Computed values

r2SCAN run on Cu2SO4 (C2/c, monoclinic), T = 300 K finished: lattice contribution to the thermal conductivity parallel to a = 1.0 W/m·K, lattice thermal conductivity along [010] = 0.55 W/m·K
r2SCAN run on TiRhAs (F-43m, cubic), T = 300 K finished: phonon thermal conductivity = 32 W/m·K, lattice thermal conductivity without isotope scattering = 32 W/m·K, lattice thermal conductivity of a polycrystal with 100 nm grains = 16 W/m·K, thermal diffusivity of the lattice = 14 mm²/s, volumetric heat capacity at constant volume = 2.27 MJ/(m³ K), C_v-weighted anharmonic phonon linewidth as % of frequency = 0.26
r2SCAN+U run on 3R-AgCrO2, T = 600 K finished: lattice contribution to the thermal conductivity parallel to a = 24 W/m·K, lattice thermal conductivity along [010] = 24 W/m·K, κ_L,c = 17 W/m·K
r2SCAN+U+rVV10 run on CsW3Cl9 (P-3, trigonal), T = 600 K finished: phonon thermal conductivity = 0.33 W/m·K, lattice thermal conductivity without isotope scattering = 0.34 W/m·K, lattice thermal conductivity of a polycrystal with 100 nm grains = 0.32 W/m·K, thermal diffusivity of the lattice = 0.21 mm²/s, volumetric heat capacity at constant volume = 1.63 MJ/(m³ K), C_v-weighted anharmonic phonon linewidth as % of frequency = 4.3
r2SCAN+U run on SrCaVF6 (P-31c, trigonal), T = 300 K finished: phonon thermal conductivity = 2.8 W/m·K, lattice thermal conductivity without isotope scattering = 2.8 W/m·K, lattice thermal conductivity of a polycrystal with 100 nm grains = 2.2 W/m·K, thermal diffusivity of the lattice = 1.2 mm²/s, volumetric heat capacity at constant volume = 2.29 MJ/(m³ K), C_v-weighted anharmonic phonon linewidth as % of frequency = 3.2
r2SCAN run on AuOCl (R-3), at 300 K finished: phonon thermal conductivity = 3.7 W/m·K, lattice thermal conductivity without isotope scattering = 3.7 W/m·K, lattice thermal conductivity of a polycrystal with 100 nm grains = 2.0 W/m·K, thermal diffusivity of the lattice = 2.1 mm²/s, volumetric heat capacity at constant volume = 1.77 MJ/(m³ K), C_v-weighted anharmonic phonon linewidth as % of frequency = 1.1
r2SCAN run on MgTiSiO5 (Cc), at 300 K finished: lattice contribution to the thermal conductivity parallel to a = 3.7 W/m·K, lattice thermal conductivity along [010] = 4.5 W/m·K, κ_L,c = 3.8 W/m·K
r2SCAN+U run on Sr2MnMoO6 (P21/c, monoclinic), T = 300 K finished: lattice contribution to the thermal conductivity parallel to a = 2.5 W/m·K, lattice thermal conductivity along [010] = 2.4 W/m·K, κ_L,c = 2.6 W/m·K
r2SCAN run on scheelite-type KReO4, T = 300 K finished: lattice contribution to the thermal conductivity parallel to a = 0.91 W/m·K, lattice thermal conductivity along [010] = 0.91 W/m·K
r2SCAN run on YB4 (P4/mbm, tetragonal), T = 600 K (remark: metallic, and in good metals electrons carry most of the heat; by r2SCAN, their part is 39 W/(m K) at 300 K; the lattice part leaves out scattering by electrons, so may be too high) finished: phonon thermal conductivity = 17 W/m·K, lattice thermal conductivity without isotope scattering = 18 W/m·K, lattice thermal conductivity of a polycrystal with 100 nm grains = 9.4 W/m·K, thermal diffusivity of the lattice = 5.1 mm²/s, volumetric heat capacity at constant volume = 3.43 MJ/(m³ K), C_v-weighted anharmonic phonon linewidth as % of frequency = 1.1
r2SCAN+rVV10 run on Ba2GaSnP (P21/m, monoclinic), T = 600 K finished: phonon thermal conductivity = 1.1 W/m·K, lattice thermal conductivity without isotope scattering = 1.1 W/m·K, lattice thermal conductivity of a polycrystal with 100 nm grains = 0.90 W/m·K, thermal diffusivity of the lattice = 0.94 mm²/s, volumetric heat capacity at constant volume = 1.19 MJ/(m³ K), C_v-weighted anharmonic phonon linewidth as % of frequency = 3.4
r2SCAN run on NaNbS2 (P63/mmc, hexagonal), T = 300 K finished: phonon thermal conductivity = 14 W/m·K, lattice thermal conductivity without isotope scattering = 14 W/m·K, lattice thermal conductivity of a polycrystal with 100 nm grains = 9.1 W/m·K, thermal diffusivity of the lattice = 7.0 mm²/s, volumetric heat capacity at constant volume = 2.04 MJ/(m³ K), C_v-weighted anharmonic phonon linewidth as % of frequency = 0.82
r2SCAN run on A15 Nb3Si (Pm-3n), at 600 K (remark: metallic, and in good metals electrons carry most of the heat; by r2SCAN, their part is 6.5 W/(m K) at 300 K; the lattice part leaves out scattering by electrons, so may be too high) finished: phonon thermal conductivity = 6.4 W/m·K, lattice thermal conductivity without isotope scattering = 6.4 W/m·K, lattice thermal conductivity of a polycrystal with 100 nm grains = 4.3 W/m·K, thermal diffusivity of the lattice = 2.6 mm²/s, volumetric heat capacity at constant volume = 2.46 MJ/(m³ K), C_v-weighted anharmonic phonon linewidth as % of frequency = 4.7
r2SCAN run on SrCa2O3 (P-3m1), at 300 K finished: phonon thermal conductivity = 9.1 W/m·K, lattice thermal conductivity without isotope scattering = 9.2 W/m·K, lattice thermal conductivity of a polycrystal with 100 nm grains = 6.0 W/m·K, thermal diffusivity of the lattice = 3.8 mm²/s, volumetric heat capacity at constant volume = 2.40 MJ/(m³ K), C_v-weighted anharmonic phonon linewidth as % of frequency = 2.1
r2SCAN run on NdBi2O4I (P4/mmm, tetragonal), T = 300 K finished: phonon thermal conductivity = 5.3 W/m·K, lattice thermal conductivity without isotope scattering = 5.3 W/m·K, lattice thermal conductivity of a polycrystal with 100 nm grains = 4.0 W/m·K, thermal diffusivity of the lattice = 2.8 mm²/s, volumetric heat capacity at constant volume = 1.87 MJ/(m³ K), C_v-weighted anharmonic phonon linewidth as % of frequency = 3.1
r2SCAN run on KLiPO3F·H2O (P21/c, monoclinic), T = 300 K finished: lattice contribution to the thermal conductivity parallel to a = 1.1 W/m·K, lattice thermal conductivity along [010] = 1.2 W/m·K, κ_L,c = 1.1 W/m·K
r2SCAN+rVV10 run on SrGa2Te4 (Cccm, orthorhombic), T = 300 K finished: lattice contribution to the thermal conductivity parallel to a = 2.7 W/m·K, lattice thermal conductivity along [010] = 1.4 W/m·K, κ_L,c = 1.4 W/m·K
r2SCAN+rVV10 run on BaIn2Te4 (Cccm, orthorhombic), T = 600 K finished: phonon thermal conductivity = 0.73 W/m·K, lattice thermal conductivity without isotope scattering = 0.74 W/m·K, lattice thermal conductivity of a polycrystal with 100 nm grains = 0.60 W/m·K, thermal diffusivity of the lattice = 0.67 mm²/s, volumetric heat capacity at constant volume = 1.09 MJ/(m³ K), C_v-weighted anharmonic phonon linewidth as % of frequency = 4.0
r2SCAN run on orthorhombic DyAlO3, T = 300 K finished: phonon thermal conductivity = 11 W/m·K, lattice thermal conductivity without isotope scattering = 11 W/m·K, lattice thermal conductivity of a polycrystal with 100 nm grains = 6.2 W/m·K, thermal diffusivity of the lattice = 3.8 mm²/s, volumetric heat capacity at constant volume = 2.96 MJ/(m³ K), C_v-weighted anharmonic phonon linewidth as % of frequency = 1.5
r2SCAN run on Nb2O3 (C2/c, monoclinic), T = 600 K (remark: metallic, and in good metals electrons carry most of the heat; by r2SCAN, their part is 11 W/(m K) at 300 K; the lattice part leaves out scattering by electrons, so may be too high) finished: lattice contribution to the thermal conductivity parallel to a = 10 W/m·K, lattice thermal conductivity along [010] = 11 W/m·K, κ_L,c = 9.9 W/m·K
r2SCAN run on Al2CrS4 (I-4), at 300 K finished: lattice contribution to the thermal conductivity parallel to a = 6.7 W/m·K, lattice thermal conductivity along [010] = 6.7 W/m·K, κ_L,c = 6.5 W/m·K
r2SCAN run on xenotime TbPO4, T = 300 K finished: lattice contribution to the thermal conductivity parallel to a = 14 W/m·K, lattice thermal conductivity along [010] = 14 W/m·K, κ_L,c = 19 W/m·K
r2SCAN run on Cu2FeSn3S8 (R-3m, rhombohedral), T = 300 K finished: lattice contribution to the thermal conductivity parallel to a = 4.1 W/m·K, lattice thermal conductivity along [010] = 4.1 W/m·K, κ_L,c = 2.3 W/m·K
r2SCAN+rVV10 run on In2Te3 (Imm2, orthorhombic), T = 600 K finished: phonon thermal conductivity = 0.75 W/m·K, lattice thermal conductivity without isotope scattering = 0.76 W/m·K, lattice thermal conductivity of a polycrystal with 100 nm grains = 0.66 W/m·K, thermal diffusivity of the lattice = 0.66 mm²/s, volumetric heat capacity at constant volume = 1.14 MJ/(m³ K), C_v-weighted anharmonic phonon linewidth as % of frequency = 5.2
r2SCAN run on ZnRuSbO6 (P42nm, tetragonal), T = 300 K finished: lattice contribution to the thermal conductivity parallel to a = 13 W/m·K, lattice thermal conductivity along [010] = 13 W/m·K, κ_L,c = 14 W/m·K
r2SCAN run on Mg2MoO4(SeO3) (P21, monoclinic), T = 300 K finished: lattice contribution to the thermal conductivity parallel to a = 2.3 W/m·K, lattice thermal conductivity along [010] = 1.9 W/m·K, κ_L,c = 2.0 W/m·K
r2SCAN+rVV10 run on stannite Cu2HgSiTe4, T = 300 K finished: phonon thermal conductivity = 2.5 W/m·K, lattice thermal conductivity without isotope scattering = 2.6 W/m·K, lattice thermal conductivity of a polycrystal with 100 nm grains = 1.4 W/m·K, thermal diffusivity of the lattice = 1.8 mm²/s, volumetric heat capacity at constant volume = 1.43 MJ/(m³ K), C_v-weighted anharmonic phonon linewidth as % of frequency = 2.2
r2SCAN run on ScAl(BO3)2 (R-3, rhombohedral), T = 600 K finished: lattice contribution to the thermal conductivity parallel to a = 11 W/m·K, lattice thermal conductivity along [010] = 11 W/m·K, κ_L,c = 9.1 W/m·K
r2SCAN+U run on Mg2FeF6 (P42/mnm, tetragonal), T = 600 K finished: lattice contribution to the thermal conductivity parallel to a = 4.8 W/m·K, lattice thermal conductivity along [010] = 4.8 W/m·K, κ_L,c = 5.5 W/m·K
r2SCAN run on SrEr2S4 (Pnma, orthorhombic), T = 300 K finished: lattice contribution to the thermal conductivity parallel to a = 1.6 W/m·K, lattice thermal conductivity along [010] = 4.1 W/m·K, κ_L,c = 2.2 W/m·K
r2SCAN+rVV10 run on ErSeI (Pmmn, orthorhombic), T = 600 K finished: phonon thermal conductivity = 1.2 W/m·K, lattice thermal conductivity without isotope scattering = 1.2 W/m·K, lattice thermal conductivity of a polycrystal with 100 nm grains = 1.0 W/m·K, thermal diffusivity of the lattice = 1.0 mm²/s, volumetric heat capacity at constant volume = 1.21 MJ/(m³ K), C_v-weighted anharmonic phonon linewidth as % of frequency = 3.5
r2SCAN+U run on Sr2MnTiO6 (P4/mmm, tetragonal), T = 300 K finished: phonon thermal conductivity = 7.5 W/m·K, lattice thermal conductivity without isotope scattering = 7.6 W/m·K, lattice thermal conductivity of a polycrystal with 100 nm grains = 6.4 W/m·K, thermal diffusivity of the lattice = 2.6 mm²/s, volumetric heat capacity at constant volume = 2.87 MJ/(m³ K), C_v-weighted anharmonic phonon linewidth as % of frequency = 3.1